DFT results

* Mg2Co3O8 in P6_3mc: HSE electronic permittivity 6.35, refractive index 2.52, birefringence 0.794, reflectance below the gap 0.186, electronic polarisability 19.5 Å³ per formula unit
* chalcopyrite AgInSe2: r²SCAN+rVV10 energy above hull 0.0 meV/atom, cohesive energy 3.30 eV/atom, density 5.73 g/cm³; vs experimental value: cohesive energy 3.122 eV per atom (heat of atomization), density 5.81 g/cm³ (chalcopyrite, X-ray)
* Ca3BiN in P6_3/mmc: r²SCAN+rVV10 energy above hull 58 meV/atom, cohesive energy 3.99 eV/atom, density 4.65 g/cm³, formation energy with spin-orbit coupling -1.179 eV/atom
* Mg2Co3Ga in R-3m, (0001) plane strained biaxially by +2%, remaining dimensions unchanged: HSE theoretical band gap 0.00 eV
* C11H13ON4Cl in P1: r²SCAN+rVV10 energy above hull 285 meV/atom, cohesive energy 4.70 eV/atom, density 1.52 g/cm³
* CuGa3P2S2 in P-4m2: r²SCAN+rVV10 shear modulus 46 GPa, Young's modulus 119 GPa
* Ta4Nb2Mo in Cmmm: PET-OMat-S (machine-learned potential) bulk modulus 199 GPa
* Zr2SeS3 in Pmn2_1: r²SCAN+rVV10 shear modulus 21.4 GPa, Young's modulus 53.5 GPa, Poisson ratio 0.25, density 4.14 g/cm³, hydrostatic bulk modulus 27.6 GPa, universal anisotropy index 7.4
* Li2GaBS4 in I-4: r²SCAN mean Bader basin volume (Li) 3.7 Å³, mean Bader basin volume (Ga) 12.5 Å³, mean Bader basin volume (B) 3.8 Å³, mean Bader basin volume (S) 28.9 Å³
* CsNaTiO3 in Cmcm: r²SCAN energy above hull 0.0 meV/atom, cohesive energy 5.14 eV/atom, density 4.41 g/cm³
* PbSi5Ge6 in P3m1: GGA-PBEsol theoretical band gap 0.00 eV
* ScGa2AlS6 in C2/c: r²SCAN mean Bader charge (Sc) 1.89 e, mean Bader charge (Ga) 1.36 e, mean Bader charge (Al) 2.37 e, mean Bader charge (S) -1.16 e